Formula	Space group	Theory	Result
Hf3Ge2SiN8	R3m	PBEsol	conventional cell volume (hexagonal axes, Z = 3) 476.6 Å³; volume per atom 11.35 Å³
K₂SnHfSe₄	P2/m	PBEsol	conventional cell volume 218.5 Å³; number of atoms in the cell 8; volume per atom 27.32 Å³
Tm(OH)₃	Pna2₁	optB86b-vdW	conventional cell volume (28 atoms) 270.8 Å³
In₄SiGe₃O₁₄	R3̄m	MACE-MPA-0 (machine-learned potential)	conventional cell volume (hexagonal axes) 703.2 Å³; number of formula units Z 3; volume per atom 10.65 Å³
Ba₄Hf₃ZrS₁₂	P1̄	PET-OMAD-S (machine-learned potential)	conventional cell volume 480.3 Å³; number of formula units Z 1; volume per atom 24.02 Å³
gamma-Na₂Ti₃Cl₈	-	PET-MAD-S 1.6 (machine-learned potential)	conventional cell volume (hexagonal axes, 39 atoms) 853.0 Å³
Sr₂Ru₃RhSi₄	C222	r²SCAN	conventional cell volume 364.4 Å³; number of formula units Z 2
ZrAlN₂	P3̄m1	PET-OMat-S (machine-learned potential)	conventional cell volume 42.69 Å³; number of atoms in the cell 4
Cd₃GaSb₃	P2₁/c	r2SCAN+rVV10	conventional cell volume (Z = 4) 796.0 Å³
InHF₂	P4/mmm	PBEsol	conventional cell volume (4 atoms) 64.89 Å³
GaVO₄	C2/m	CHGNet 0.3.0+D3(BJ) (machine-learned potential)	conventional cell volume 279.3 Å³; number of atoms in the cell 24
RbYS₂	R3̄m	PET-OMat-S (machine-learned potential)	conventional cell volume (hexagonal axes) 332.1 Å³; number of formula units Z 3
HfZrC2	R-3m	PBE	conventional cell volume (hexagonal axes) 151.9 Å³; number of formula units Z 3
K₂CdBr₄	C2/m	vdW-DF2	conventional cell volume 473.8 Å³; number of formula units Z 2; volume per atom 33.84 Å³
Pb₂SiGe₂	Cm	r²SCAN	conventional cell volume 575.0 Å³; number of atoms in the cell 20; volume per atom 28.75 Å³
NbMoB	Cmcm	r²SCAN	conventional cell volume 154.5 Å³; number of formula units Z 4
BAl₂PSb₂	Imm2	PBEsol	conventional cell volume (12 atoms) 263.2 Å³
KCuTiTe₃	C222₁	r²SCAN	conventional cell volume 793.9 Å³; number of formula units Z 4
Hf₂PtS₂TeSe₃	Cm	rev-vdW-DF2	conventional cell volume (18 atoms) 428.4 Å³; volume per atom 23.80 Å³
hexagonal La2O3	P-3m1	PET-MAD-S 1.6 (machine-learned potential)	conventional cell volume (5 atoms) 81.49 Å³
GaAl₂As₂Sb	P3m1	LDA	conventional cell volume 146.5 Å³; number of atoms in the cell 6
NbF₅	C2/m	MS2	conventional cell volume 760.3 Å³; number of formula units Z 8
GeSi₂N₄	Pm	MACE-MPA-0 (machine-learned potential)	conventional cell volume 157.4 Å³; number of atoms in the cell 14
Mo₇Al	Fm3̄m	PET-OMat-S (machine-learned potential)	conventional cell volume (32 atoms) 507.4 Å³
AlGa₃O₆	Cm	MACE-MPA-0 (machine-learned potential)	conventional cell volume (20 atoms) 213.2 Å³
Ti₃W₅Co₂	P4/mmm	r²SCAN	conventional cell volume (Z = 1) 150.1 Å³
Ga₂Al₂NP₃	Fmm2	PET-MAD-S 1.6 (machine-learned potential)	conventional cell volume 560.0 Å³; number of formula units Z 4
TiIr	Cmmm	r²SCAN	conventional cell volume 118.7 Å³; number of atoms in the cell 8
Ba₄N₂HBr	R3̄m	PET-OMAD-S (machine-learned potential)	conventional cell volume (hexagonal axes) 618.2 Å³; number of atoms in the cell 24
Hf₂TaV₃C₄	C2	HISS+SOC	conventional cell volume (Z = 2) 244.4 Å³
InRuO₃	Pnma	r²SCAN	conventional cell volume 223.6 Å³; number of atoms in the cell 20; volume per atom 11.18 Å³
MgZnSi₂P₄	I4̄	r2SCAN+rVV10	conventional cell volume 315.5 Å³; number of formula units Z 2